r2SCAN+rVV10 gives hexagonal Tb5CuBi3 [P-62m] a shear modulus of 30.4 GPa, a Young's modulus of 79.5 GPa, a Poisson ratio of 0.31, a density of 10.4 g/cm³, a hydrostatic bulk modulus of 68.5 GPa and a universal anisotropy index of 0.24.
DFT-r2SCAN gives La2Mg3Al [R-3m] a shear modulus of 27.2 GPa, a Young's modulus of 67.6 GPa, a Poisson ratio of 0.24, a density of 3.95 g/cm³, a hydrostatic bulk modulus of 44.1 GPa and a universal anisotropy index of 0.04.
DFT-r2SCAN gives CaCuTeF [P4/nmm] a shear modulus of 16 GPa and a Young's modulus of 43 GPa.
r2SCAN+rVV10 gives monoclinic Tl2Hg3Te4 [C2/c] a shear modulus of 12.6 GPa, a Young's modulus of 32.3 GPa, a Poisson ratio of 0.28, a density of 8.72 g/cm³, a hydrostatic bulk modulus of 23.1 GPa and a universal anisotropy index of 1.1.
DFT-r2SCAN gives monoclinic Bi2GeTeO8 [P2/c] a shear modulus of 71 GPa and a Young's modulus of 178 GPa.
DFT-r2SCAN predicts that Sc6Pd7Al16 [Fm-3m] has a shear modulus of 69 GPa and a Young's modulus of 174 GPa.
DFT-r2SCAN gives hilgardite-1A (Ca2B5O9Cl·H2O) a shear modulus of 51.9 GPa, a Young's modulus of 130 GPa, a Poisson ratio of 0.25, a density of 2.68 g/cm³, a hydrostatic bulk modulus of 85.0 GPa and a universal anisotropy index of 1.1. Experiment gives Ca2B5O9Cl·H2O (P1) a density of 2.71 g/cm³ (hilgardite, triclinic, single crystal).
DFT-r2SCAN gives BaRh3Si2 [Imma] a shear modulus of 76.3 GPa, a Young's modulus of 195 GPa, a Poisson ratio of 0.28, a density of 8.11 g/cm³, a hydrostatic bulk modulus of 145 GPa and a universal anisotropy index of 0.10.
DFT-r2SCAN predicts that trigonal Ti4B2C3 [P-3m1] (spin polarisation off) has a shear modulus of 216 GPa and a Young's modulus of 506 GPa.
DFT-r2SCAN predicts that orthorhombic NiAuGa [Cmcm] has a shear modulus of 41.7 GPa, a Young's modulus of 114 GPa, a Poisson ratio of 0.36, a density of 12.4 g/cm³, a hydrostatic bulk modulus of 135 GPa and a universal anisotropy index of 0.75.
r2SCAN+U gives monoclinic Fe7O11 [C2/c] a shear modulus of 85 GPa and a Young's modulus of 224 GPa.
DFT-r2SCAN gives cubic NbCr [Pm-3m] a shear modulus of 56.5 GPa, a Young's modulus of 153 GPa, a Poisson ratio of 0.36, a density of 8.03 g/cm³, a hydrostatic bulk modulus of 179 GPa and a universal anisotropy index of 1.4.
r2SCAN+rVV10 gives ZrGeO4 [I41/a] a shear modulus of 100 GPa and a Young's modulus of 263 GPa.
r2SCAN+rVV10 predicts that monoclinic Sr6IrPd [C2/m] has a shear modulus of 11.3 GPa, a Young's modulus of 28.1 GPa, a Poisson ratio of 0.25, a density of 4.11 g/cm³, a hydrostatic bulk modulus of 17.8 GPa and a universal anisotropy index of 0.50.
DFT-r2SCAN predicts that hexagonal Ni3Ga [P63/mmc] has a shear modulus of 83.1 GPa, a Young's modulus of 219 GPa, a Poisson ratio of 0.32, a density of 9.20 g/cm³, a hydrostatic bulk modulus of 201 GPa and a universal anisotropy index of 0.23.
DFT-r2SCAN gives monoclinic ScHf3Mn8 [Cm] a shear modulus of 80.5 GPa, a Young's modulus of 180 GPa, a Poisson ratio of 0.12, a density of 8.78 g/cm³, a hydrostatic bulk modulus of 78.1 GPa and a universal anisotropy index of 0.09.
r2SCAN+rVV10 predicts that monoclinic YScTe3 [P21/m] has a shear modulus of 20.0 GPa, a Young's modulus of 50.6 GPa, a Poisson ratio of 0.26, a density of 5.28 g/cm³, a hydrostatic bulk modulus of 34.9 GPa and a universal anisotropy index of 0.31.
DFT-r2SCAN predicts that rhombohedral Ir3PtB3 [R-3] has a shear modulus of 68.9 GPa, a Young's modulus of 188 GPa, a Poisson ratio of 0.36, a density of 15.4 g/cm³, a hydrostatic bulk modulus of 220 GPa and a universal anisotropy index of 3.0.
r2SCAN+U gives NH4VBP2O8(OH) [P21/c] a shear modulus of 31.4 GPa, a Young's modulus of 76.8 GPa, a Poisson ratio of 0.22, a density of 2.57 g/cm³, a hydrostatic bulk modulus of 37.2 GPa and a universal anisotropy index of 2.5. In experiments on it, the density is 2.579 g/cm³ (monoclinic, single crystal, calculated from X-ray cell).
r2SCAN+U gives tetragonal Gd2Ni2O5 [P4/mmm] a shear modulus of 58 GPa and a Young's modulus of 153 GPa.
DFT-r2SCAN gives cubic ZrTi3N4 [Pm-3m] a shear modulus of 183 GPa, a Young's modulus of 452 GPa, a Poisson ratio of 0.23, a density of 5.89 g/cm³, a hydrostatic bulk modulus of 282 GPa and a universal anisotropy index of 0.16.
r2SCAN+rVV10 gives Ca5Al2Bi6 [Pbam] a shear modulus of 23.4 GPa, a Young's modulus of 58.3 GPa, a Poisson ratio of 0.25, a density of 6.31 g/cm³, a hydrostatic bulk modulus of 38.1 GPa and a universal anisotropy index of 0.07.
DFT-r2SCAN predicts that Ti3CoRh2 [P4/mmm] has a shear modulus of 50.6 GPa, a Young's modulus of 139 GPa, a Poisson ratio of 0.38, a density of 7.90 g/cm³, a hydrostatic bulk modulus of 190 GPa and a universal anisotropy index of 1.4.
DFT-r2SCAN predicts that orthorhombic RhBe2B [Pnma] has a shear modulus of 107 GPa and a Young's modulus of 275 GPa.
DFT-r2SCAN predicts that orthorhombic YIn2SbO7 [Cmcm] has a shear modulus of 82 GPa and a Young's modulus of 214 GPa.
r2SCAN+rVV10 gives rhombohedral LiIn2GeAs [R3m] a shear modulus of 33 GPa and a Young's modulus of 82 GPa.
r2SCAN+rVV10 predicts that cubic Pb3SnTe4 [Pm-3m] has a shear modulus of 28.4 GPa and a Young's modulus of 70 GPa.
DFT-r2SCAN gives tetragonal Mg2Pt9Au [P4/mmm] a shear modulus of 70.3 GPa, a Young's modulus of 190 GPa, a Poisson ratio of 0.35, a density of 18 g/cm³, a hydrostatic bulk modulus of 216 GPa and a universal anisotropy index of 0.37.
DFT-r2SCAN gives MoPdPt [Imm2] a shear modulus of 125 GPa, a Young's modulus of 325 GPa, a Poisson ratio of 0.30, a density of 14.7 g/cm³, a hydrostatic bulk modulus of 268 GPa and a universal anisotropy index of 0.61.
DFT-r2SCAN predicts that tetragonal MgRu2As2 [I4/mmm] has a shear modulus of 39.3 GPa, a Young's modulus of 108 GPa, a Poisson ratio of 0.37, a density of 7.36 g/cm³, a hydrostatic bulk modulus of 136 GPa and a universal anisotropy index of 3.1.
r2SCAN+rVV10 gives Mg2TeS [P3m1] a shear modulus of 15.8 GPa, a Young's modulus of 42.6 GPa, a Poisson ratio of 0.35, a density of 3.14 g/cm³, a hydrostatic bulk modulus of 46.3 GPa and a universal anisotropy index of 0.20.
DFT-r2SCAN gives mackinawite (iron monosulfide) a shear modulus of 17 GPa and a Young's modulus of 40 GPa.